{"compound": "In3GaScAlN6", "space_group": "Cm", "method": "AM05", "volume of the unit cell [Å³]": 332.8, "number of atoms in the cell": 24, "volume per atom [Å³]": 13.87}
{"compound": "TaNbMoC2", "space_group": "R3m", "method": "DFT (LDA)", "volume of the unit cell (hexagonal axes) [Å³]": 178.5, "number of atoms in the cell": 15}
{"compound": "Cu4Ag", "space_group": "P4/nmm", "method": "DFT-r2SCAN", "volume of the unit cell (Z = 2) [Å³]": 126.5}
{"compound": "GeHg2SnO5", "space_group": "P3m1", "method": "revPBE+D3(BJ)", "volume of the unit cell (9 atoms) [Å³]": 129.7}
{"compound": "Mg3Zr2TaZn3Sn3", "space_group": "P-1", "method": "DFT-PBEsol", "volume of the unit cell [Å³]": 223.8, "number of formula units Z": 1}
{"compound": "TbMgCu", "space_group": "P-62m", "method": "DFT-PBE", "volume of the unit cell (9 atoms) [Å³]": 194.4, "volume per atom [Å³]": 21.60}
{"compound": "GaIn2P2As", "space_group": "P3m1", "method": "DFT-PBE", "volume of the unit cell [Å³]": 154.5, "number of formula units Z": 1}
{"compound": "Lu3Sb2S", "space_group": "P-3m1", "method": "OFR2", "volume of the unit cell [Å³]": 145.7, "number of atoms in the cell": 6, "volume per atom [Å³]": 24.28}
{"compound": "HfTiNi2Si2", "space_group": "Pmn21", "method": "DFT-r2SCAN", "volume of the unit cell (12 atoms) [Å³]": 164.5}
{"compound": "Sr4InBi", "space_group": "P4mm", "method": "DFT-r2SCAN", "volume of the unit cell [Å³]": 246.3, "number of atoms in the cell": 6}
{"compound": "CsNaF2", "space_group": "R-3m", "method": "SevenNet-0 (machine-learned potential)", "volume of the unit cell (hexagonal axes) [Å³]": 241.8, "number of formula units Z": 3, "volume per atom [Å³]": 20.15}
{"compound": "In4PN2Sb", "space_group": "Pm", "method": "DFT-PBEsol", "volume of the unit cell [Å³]": 170.6, "number of formula units Z": 1}
{"compound": "Li3PtRh3O8", "space_group": "R-3m", "method": "DFT-r2SCAN", "volume of the unit cell (hexagonal axes) [Å³]": 459.0, "number of atoms in the cell": 45}
{"compound": "Pd3LiAg2O6", "space_group": "P2/m", "method": "DFT-PBEsol", "volume of the unit cell [Å³]": 149.4, "number of atoms in the cell": 12}
{"compound": "KGeO6I", "space_group": "P312", "method": "DFT-r2SCAN", "volume of the unit cell (Z = 1) [Å³]": 132.4}
{"compound": "LaCuHf2N4", "space_group": "Cmcm", "method": "DFT-r2SCAN", "volume of the unit cell [Å³]": 405.5, "number of atoms in the cell": 32, "volume per atom [Å³]": 12.67}